- (001) tetragonal La2Ag3InGa4 surface (No. 115), terminated by half a layer of La over Ag and, on the other side, terminated by half a layer of La over Ga: r2SCAN meta-GGA surface energy γ̄ (mean of top and bottom surfaces) 1.30 J m-2, tensile surface stress averaged over both faces and all in-plane directions -0.1 N/m
- KLiRuCl6 (P-31c): r2SCAN+rVV10 minimum ruthenium–chlorine bond distance d_min 2.34 Å, minimum lithium–chlorine bond distance d_min 2.51 Å, minimum potassium–chlorine bond distance d_min 3.07 Å